Calculated properties

Crystal, Space group, Case, Functional, Remark, Result
MgN2Zr, I41/amd, -, "r2SCAN with independent particles and HSE06's gap, where absorption reaches 1 per μm", 1.03 eV above the gap, photon energy at which the absorption coefficient reaches 1 μm⁻¹ 2.64 eV
AlCaInS4, Cmcm, at 300 K, r2SCAN meta-GGA, -, median phonon mean free path for heat conduction 34 nm; v_median of heat-carrying phonons 2.5 km/s; median relaxation time τ of the heat carriers 14 ps
ZnInPSe, R3m, -, HSE06 hybrid DFT, -, calculated energy gap 1.8 eV
(112)-oriented As2La3N3Ni2 surface, I4/mmm, "As-terminated, with LaN beneath", r2SCAN meta-GGA, -, WF 3.1 eV
YMgPd4Ga2, R-3m, -, r2SCAN meta-GGA, -, atomic volume 17 Å3/atom
Cl2O5Zr3, C2/m, -, r2SCAN meta-GGA, -, calculated energy gap 3.9 eV
Mo2W, P-1, -, r2SCAN meta-GGA, -, reflectivity for light of wavelength 450 nm 59 %; reflectivity for light of wavelength 550 nm 58 %; reflectivity for light of wavelength 633 nm 59 %; reflectivity for light of wavelength 650 nm 58 %
MnO4Sn, I-4m2, -, r2SCAN+U, -, mean Bader atomic volume of manganese 7.0 Å3; mean Bader atomic volume of tin 10.1 Å3; mean Bader atomic volume of oxygen 13.8 Å3
Ba2O6SrTe, C2/m, -, r2SCAN meta-GGA, -, centroid of the Ba-projected phonon DOS 92 cm-1; centroid of the Sr-projected phonon DOS 173 cm-1; centroid of the Te-projected phonon DOS 260 cm-1; centroid of the O-projected phonon DOS 391 cm-1
IrSb5Y10, Pmc21, -, r2SCAN+rVV10, -, net spin magnetic moment including spin–orbit interaction 2.26 μB per formula unit
FeH6LiNa2, P-3m1, spins up-up-down, HSE06 hybrid DFT, -, max. atomic spin moment ms 1.147 μB
(201)-oriented MgO15V6 surface, Cm, "MgO-terminated, with O beneath", r2SCAN meta-GGA, -, WF 4.7 eV
H4NO7P2Yb, P21/c, -, r2SCAN meta-GGA, -, Vzz(N) 0.86 ×10²¹ V/m²; (Vxx − Vyy)/Vzz at the N site 0.82; magnitude of e²qQ/h at the N site 0.427 MHz; highest pure quadrupole resonance frequency of nitrogen 0.407 MHz
FLiNb2O6Yb, I-4m2, -, r2SCAN meta-GGA, -, "fraction of daylight transmitted by a 10-nm-thick film 95 %; hyperbolic spectral bandwidth Δ(ħω) 0.53 eV; mean ε2 over 800–2500 nm (interband only, no Drude term) 0.57"
YHfAl, P4/nmm, -, r2SCAN meta-GGA, -, "hyperbolic spectral bandwidth Δ(ħω) 0.00 eV; mean ε2 over 800–2500 nm (interband only, no Drude term) 34"
GeO8SrV2, C2/c, -, r2SCAN meta-GGA, -, one-dimensional rms displacement of Sr atoms at 298 K 0.097 Å; one-dimensional rms displacement of Ge atoms at 298 K 0.071 Å; one-dimensional rms displacement of V atoms at 298 K 0.074 Å; one-dimensional rms displacement of O atoms at 298 K 0.098 Å